r²SCAN+rVV10 predicts that VTaCdO6 [Cm, #8] has a conventional cell volume (18 atoms) of 223.4 Å³.
DFT-LDA predicts that Sn4C3Ge [P3m1, #156] has a conventional cell volume of 141.6 Å³ and a number of formula units Z of 1.